With PET-OMat-S (machine-learned potential), we obtain for Nb7Cu (I4/mmm) a cell volume (16 atoms) of 282.7 Å³.
With r2SCAN+rVV10, we obtain for In3AsTe3 (I-43m, cubic) a unit cell volume of 1880 Å³ and a number of formula units Z of 8.
Calculations on SnSi(PO4)2 (C2/m) with r2SCAN meta-GGA yield a volume of the conventional unit cell of 280.8 Å³ and a number of formula units Z of 2.
With r2SCAN+rVV10, we obtain for Mg3CdBeTe5 (P21) a cell volume (20 atoms) of 621.8 Å³ and a volume per atom of 31.09 Å³.
Calculations on BiSbAlS4Br (Cm, monoclinic) with SevenNet-l3i5+D3(BJ) (machine-learned potential) yield a volume of the conventional unit cell of 364.7 Å³ and a number of atoms in the cell of 16.
Calculations on NaCl-type InTe with r2SCAN meta-GGA yield a volume of the conventional unit cell of 241.6 Å³ and a number of formula units Z of 4.
Calculations on TiNi2Al (P4/mmm) with mBEEF yield a conventional cell volume (4 atoms) of 50.01 Å³.
With SevenNet-0 (machine-learned potential), we obtain for Lu2YN3 (Immm) a unit cell volume of 167.0 Å³ and a number of formula units Z of 2.
With r2SCAN meta-GGA, we obtain for Ga2Ir3Ca (P6/mmm, hexagonal) a cell volume of 103.3 Å³ and a number of atoms in the cell of 6.
With PET-OMAD-S (machine-learned potential), we obtain for CdAs (Pbca, orthorhombic) a unit cell volume of 372.9 Å³ and a number of formula units Z of 8.
With PET-MAD-S 1.6 (machine-learned potential), we obtain for Zn3Mg3S4Se2 (P3m1, trigonal) a cell volume V (12 atoms) of 266.9 Å³.
With r2SCAN meta-GGA, we obtain for Ce2LiN3 (Immm, orthorhombic) a unit cell volume of 180.7 Å³ and a number of formula units Z of 2.
With DFT (PBEsol), we obtain for PtNi (P-6m2, hexagonal) a unit-cell volume of 26.11 Å³, a number of atoms in the cell of 2 and a volume per atom of 13.05 Å³.
With DFT (PBEsol), we obtain for IrRuMoO6 (P3m1, trigonal) a volume of the conventional unit cell of 85.87 Å³, a number of formula units Z of 1 and a volume per atom of 9.542 Å³.
Calculations on wurtzite GeSi with r2SCAN+rVV10 yield a conventional cell volume (4 atoms) of 84.56 Å³.
Calculations on Pd4GeSi3 (P21/m) with TPSS yield a conventional cell volume of 240.8 Å³, a number of formula units Z of 2 and a volume per atom of 15.05 Å³.
With MACE-MPA-0 (machine-learned potential), we obtain for AgO2 (Fd-3m) a volume of the conventional unit cell (48 atoms) of 773.8 Å³.
Calculations on Sr4TeSe3 (Pm-3m) with DFT (PBEsol) yield a unit-cell volume of 252.4 Å³ and a number of atoms in the cell of 8.
With DFT (PBEsol), we obtain for cubic perovskite MgCsF3 a volume of the conventional unit cell of 73.02 Å³ and a number of formula units Z of 1.
With DFT (PBEsol), we obtain for AlAs a unit cell volume of 183.4 Å³, a number of formula units Z of 4 and a volume per atom of 22.92 Å³.
With DFT-LDA, we obtain for cubic SnCaO3 a cell volume V (Z = 1) of 62.54 Å³.
With r2SCAN meta-GGA, we obtain for CrS (P6_3/mmc, hexagonal) (remark: not the ground state) a unit cell volume (4 atoms) of 66.62 Å³.
Calculations on NbSi5Mo2Ru4 (I4/mmm) with HSE06 hybrid DFT yield a cell volume V of 318.0 Å³ and a number of formula units Z of 2.
Calculations on Cu3SrO4 (Pm-3n, cubic) with r2SCAN+U yield a unit cell volume (Z = 2) of 183.2 Å³ and a volume per atom of 11.45 Å³.
Calculations on CoBaRbF6 (F-43m, cubic) with r2SCAN+U yield a unit cell volume of 538.9 Å³ and a number of formula units Z of 4.
Calculations on TiZrSi2 (Pmc2_1, orthorhombic) with r2SCAN meta-GGA yield a volume of the unit cell of 130.5 Å³ and a number of formula units Z of 2.
With r2SCAN meta-GGA, we obtain for Mn2Rh3Sb (P-3m1) a unit-cell volume (6 atoms) of 89.88 Å³.
Calculations on V3C (Cmcm, orthorhombic) with r2SCAN meta-GGA yield a conventional cell volume (16 atoms) of 171.5 Å³.
With EAM (force field), we obtain for PtCo2 (C2/m, monoclinic) a volume of the unit cell of 146.3 Å³ and a number of formula units Z of 4.
Calculations on RhCuZrMg (P-42m, tetragonal) with r2SCAN+rVV10 yield a cell volume (16 atoms) of 259.3 Å³.
Calculations on ScZrSe2 (P-6m2) with DFT (PBEsol) yield a cell volume V (4 atoms) of 78.52 Å³.
Calculations on Cu2CaGeSe4 (I-42m) with OFR2 yield a cell volume V of 375.6 Å³, a number of atoms in the cell of 16 and a volume per atom of 23.47 Å³.